Computed values

Crystal  Space group  Functional  Result
Co2Mg2P  P4/mbm, #127  r2SCAN meta-GGA  N_3d(E_F) of Co in states/(eV·Co atom) 0.39; N_3p(E_F) of P in states/(eV·P atom) 0.16
PtPdGe2  P-3m1, #164  r2SCAN meta-GGA  N_4d(E_F) of Pd in states/(eV·Pd atom) 0.32; N_5d(E_F) of Pt in states/(eV·Pt atom) 0.31; N_4s(E_F) of Ge in states/(eV·Ge atom) 0.090; N_4p(E_F) of Ge in states/(eV·Ge atom) 0.44
GaInTi2  P4/mmm, #123  r2SCAN meta-GGA  N_3d(E_F) of Ti in states/(eV·Ti atom) 1.07; N_5s(E_F) of In in states/(eV·In atom) 0.007; N_5p(E_F) of In in states/(eV·In atom) 0.13; N_4s(E_F) of Ga in states/(eV·Ga atom) 0.009; N_4p(E_F) of Ga in states/(eV·Ga atom) 0.14
Cr2VC2  Cmcm, #63  r2SCAN meta-GGA  N_3d(E_F) of V in states/(eV·V atom) 0.92; N_3d(E_F) of Cr in states/(eV·Cr atom) 0.88; N_2p(E_F) of C in states/(eV·C atom) 0.095